Computed values

Calculations on Sc4N3 (space group Pm-3m) with optB88-vdW yield a volume per atom of 13 Å³ per atom.
With r2SCAN with HSE06 band edges, we obtain for Ba vacancy in BaPd2S4 (space group P21/m) (in the growth that favours it most) (remark: further charges may be stable) a formation energy in the -2 charge state with the Fermi level at the valence band maximum of 3.29 eV.
With r2SCAN, we obtain for Ta4PtC2 (space group Cmcm) a real relative permittivity (n² − k²) at 633 nm of 0.13 and an imaginary relative permittivity (2nk) at 633 nm of 21.
Calculations on NbRu3RhAl3 (space group Amm2) with PBEsol yield a Debye temperature Θ_D from the average sound velocity of 506.4 K.
With r2SCAN, we obtain for Rh2AuBi2 (space group P4/mbm) a number of 4d electrons per rhodium atom in filled states of 8.5, a Rh 4d-band center vs. E_F (occupied states) of -2.23 eV, a number of 5d electrons per gold atom in filled states of 9.7, an Au 5d-band center vs. E_F (occupied states) of -4.17 eV, a number of 6s electrons per bismuth atom in filled states of 1.8 and a Bi 6s-band center vs. E_F (occupied states) of -11.31 eV.
Calculations on Lu2PtO2 (space group I4/mmm) with r2SCAN (remark: doubtful) yield an electronic DOS in a window of about ±0.2 eV centered on the Fermi energy of 0.022 states/eV per atom.
Calculations on MgSe2 (space group C2/m) with r2SCAN+rVV10 yield a ⟨V_Bader⟩(Mg) of 6.2 Å^3 and a ⟨V_Bader⟩(Se) of 33.3 Å^3.
With r2SCAN, we obtain for Zr5Pd3 (space group Pmmm) a nearest-neighbour bond length d(Zr–Pd) of 2.81 Å.
Calculations on Sc4Co2PtZn (space group R-3m) with r2SCAN + spin-orbit coupling yield a Co orbital moment for magnetization along the a axis of 0.051 Bohr magnetons and a Pt orbital moment for magnetization along the a axis of 0.001 Bohr magnetons.
Calculations on mobile electrons in Ba6Hf5S16 (space group I4/mmm) with HSE06 + spin-orbit coupling yield a Seebeck coefficient S at T = 300 K and doping concentration 1e+18 cm⁻³ of -399 uV/K, a Seebeck coefficient S at T = 300 K and doping concentration 1e+19 cm⁻³ of -202 uV/K and a Seebeck coefficient S at T = 300 K and doping concentration 1e+20 cm⁻³ of -53 uV/K.
Calculations on CsFeInH6 (space group P312) with r2SCAN yield a VB1–VB2 splitting of 0.06 eV.
With r2SCAN+rVV10, we obtain for praseodymium oxyiodide (space group P4/nmm) a max. phonon frequency of 545 cm⁻¹, an ω_LO,max at Γ of 535 cm⁻¹, an average phonon frequency ⟨ω⟩ of 207 cm⁻¹, a θ_D (from mean phonon frequency) of 398 K, a widest phononic band gap of 113 cm⁻¹ and an energy of zero-point lattice vibrations of 38.6 meV per atom.
Calculations on Eu2O2S (space group P-3m1) with r2SCAN yield a rigidity modulus of 56.3 GPa, a Young's modulus of 143 GPa, a lateral contraction ratio ν of 0.27, a density of 6.95 g/cm3, a bulk modulus B of 103 GPa and a universal anisotropy of 0.12. As measured, it has a density of 7.04 g/cm³ (hexagonal).
Calculations on the (10-1) surface of Ca2AlSbO6 (space group P21/c) (2 O termination above O, from the bulk band edges) with HSE06 yield a valence band maximum below the vacuum level of 7.6 eV.
Calculations on ordered SnS0.4Se0.8Te0.8 (space group P3m1) with BEEF-vdW (remark: doubtful: it includes the strain energy of another functional's geometry) yield a ΔH_f of -0.2 eV atom⁻¹.
Calculations on Ba2BiGa11O20 (space group Cm) with r2SCAN yield a Pugh's ratio B/G of 1.94, a longitudinal speed of sound of 5.34 km s⁻¹, a transverse sound velocity of 2.95 km s⁻¹, an average sound speed v_avg of 3.29 km s⁻¹, a Debye temperature θ_D of 415 K and a minimum lattice thermal conductivity of 1.1 W m⁻¹ K⁻¹.